Crystal, Space group, Method, Result
SrAu2Ge2, "I4/mmm, #139", DFT-r2SCAN, share of sunlight that a flat surface absorbs 43 %; plasmonic quality −ε1/ε2 at 633 nm 0.00; reflectance at 633 nm 43 %; transmittance of daylight through a film 10 nm thick 29 %; contrast of the reflectance between polarisations at 633 nm 0 points; ratio of the second-greatest to the greatest of the three principal plasma energies 0.75
Th2AsN2, "P-3m1, #164", r²SCAN+rVV10, share of sunlight that a flat surface absorbs 70 %; plasmonic quality −ε1/ε2 at 633 nm 0.00; reflectance at 633 nm 25 %
BaGe3, "P63/mmc, #194", r²SCAN+rVV10, share of sunlight that a flat surface absorbs 46 %; plasmonic quality −ε1/ε2 at 555 nm 0.00; reflectance at 555 nm 52 %; contrast of the reflectance between polarisations at 555 nm 39 points
CaMgPt, "Pnma, #62", DFT-r2SCAN, share of sunlight that a flat surface absorbs 38 %; plasmonic quality −ε1/ε2 at 633 nm 0.40; reflectance at 633 nm 62 %; transmittance of daylight through a film 10 nm thick 30 %
Nb5Ga3, "I4/mcm, #140", DFT-r2SCAN, share of sunlight that a flat surface absorbs 42 %; plasmonic quality −ε1/ε2 at 633 nm 0.00; reflectance at 633 nm 53 %; transmittance of daylight through a film 10 nm thick 18 %; contrast of the reflectance between polarisations at 633 nm 0 points; ratio of the second-greatest to the greatest of the three principal plasma energies 0.54
CsAu3, "R-3m, #166", DFT-r2SCAN, share of sunlight that a flat surface absorbs 42 %; plasmonic quality −ε1/ε2 at 555 nm 1.04; reflectance at 555 nm 51 %; contrast of the reflectance between polarisations at 555 nm 59 points
Sc3Cd3CN, P3m1, r²SCAN+rVV10, share of sunlight that a flat surface absorbs 38 %; plasmonic quality −ε1/ε2 at 633 nm 0.16; reflectance at 633 nm 62 %; contrast of the reflectance between polarisations at 633 nm 6 points
CsAu2Zn, "R-3m, #166", DFT-r2SCAN, share of sunlight that a flat surface absorbs 38 %; plasmonic quality −ε1/ε2 at 555 nm 1.91; reflectance at 555 nm 65 %; contrast of the reflectance between polarisations at 555 nm 65 points